{"formula": "Ti3Nb2Mo", "sg": "P21/m", "xc": "r2SCAN", "unscreened intraband plasma energy [eV]": 3.59, "minimum unscreened plasma energy over polarizations [eV]": 3.21, "lowest plasmon energy ħω_pl [eV]": 10.19, "plasmonic figure of merit −ε′/ε″ at 633 nm": 0.29, "αs (opaque sample) [%]": 34, "visible transmittance T_vis at a film thickness of 10 nm [%]": 24}
{"formula": "Sr8In2Sn", "sg": "C2/m", "xc": "r2SCAN", "principal component of the electric field gradient at the indium site [×10²¹ V/m²]": -8.13, "indium electric field gradient (EFG) asymmetry parameter": 0.67, "magnitude of the In quadrupole coupling constant [MHz]": 152, "highest zero-field quadrupole resonance frequency of the In nuclei [MHz]": 24.4, "principal component of the electric field gradient at the tin site [×10²¹ V/m²]": 6.52, "tin electric field gradient (EFG) asymmetry parameter": 0.79}
{"formula": "Ga4SbP3", "sg": "P6_3mc", "xc": "B3LYP", "remark": "doubtful: it includes the strain energy of another functional's geometry", "alloy formation enthalpy from the P63mc parent compounds GaP and GaSb [meV per atom]": 49.12}
{"formula": "TiNb2Mo3", "sg": "Cmm2", "case": "(010) surface, 6.8 Å film", "xc": "LDA", "E_vac − EF [eV]": 4.4}
{"formula": "K2Li2PtO4", "sg": "C2/m", "case": "+1% uniaxial strain parallel to [001]", "xc": "HSE06", "remark": "without LO-TO splitting", "highest-frequency Γ mode without LO–TO splitting [1/cm]": 709}
{"formula": "La3Ni2In3", "sg": "C2/m", "xc": "r2SCAN", "remark": "metallic, and in good metals electrons carry most of the heat", "B/G": 2.30, "longitudinal sound velocity vL [km s⁻¹]": 3.61, "speed of sound (transverse waves) [km s⁻¹]": 1.90, "mean sound velocity vm [km s⁻¹]": 2.12, "T_Debye [K]": 216, "minimal lattice thermal conductivity (k_min) [W/(m·K)]": 0.48}
{"formula": "Y6CoS4", "sg": "Cmcm", "xc": "r2SCAN", "electron occupation of the 4d subshell per yttrium atom": 2.1, "yttrium 4d band centre (filled states only, Fermi level at zero) [eV]": -2.89, "electron occupation of the 3d subshell per cobalt atom": 7.7, "cobalt 3d band centre (filled states only, Fermi level at zero) [eV]": -2.07, "electron occupation of the 3p subshell per sulfur atom": 4.6, "sulfur 3p band centre (filled states only, Fermi level at zero) [eV]": -5.35}
{"formula": "Sr2La2MgTi3O12", "sg": "P1", "xc": "r2SCAN", "remark": "without LO-TO splitting", "highest-frequency Γ mode without LO–TO splitting [1/cm]": 783}